olivine-type GeMg<sub>2</sub>S<sub>4</sub>, substitutional Fe impurity at the Mg site (Fe<sub>Mg</sub>), 4a site at x = 0, y = 0, z = 0, growth conditions giving the lowest defect formation energy by r2SCAN with HSE06 band edges → formation energy with the Fermi level at midgap 0.22 eV
orthorhombic BaCuS<sub>2</sub>SeY in No. 63, negative charge carriers (e⁻) by HSE06+SOC → thermopower S with 1e+18 carriers/cm³ at 900 K -580 uV/K, thermopower S with 1e+19 carriers/cm³ at 900 K -383 uV/K, thermopower S with 1e+20 carriers/cm³ at 900 K -194 uV/K, thermopower S with 1e+21 carriers/cm³ at 900 K -59 uV/K
rhombohedral Ge<sub>3</sub>Ir<sub>2</sub> in No. 167 by r2SCAN → unscreened Drude plasma energy 3.44 eV, smallest eigenvalue of the unscreened plasma frequency tensor 2.73 eV, solar absorptance of an opaque sample 51 %, visible light transmittance of a 10 nm film 25 %, interband ε<sub>2</sub> averaged over 800–2500 nm 18
CoSnF7 in Pnna by r2SCAN+U+rVV10 → calculated band-gap energy 2.16 eV
high-pressure clinoenstatite (MgSiO3) in C2/c, +1% biaxial strain in the (100) plane by revTPSS → median energy of optical excitations 12.57 eV
A15 SiV<sub>3</sub> in No. 223, uniaxial strain ε = +1.6% along [111] by AM05 → density of states within about 0.2 eV of the Fermi energy 1.486 states/eV per atom, E<sub>strained</sub> − E<sub>unstrained</sub> 1.266 meV/atom, uniaxial tensile stress (negative in compression) 2.666 GPa
NbTa2AsSb2 in Amm2 by r2SCAN+D3(BJ) → density of states within about 0.2 eV of the Fermi energy 0.180 states/eV per atom
ZnVSiO5 in P-1 by r2SCAN+U → net spin moment 0.12 μB/atom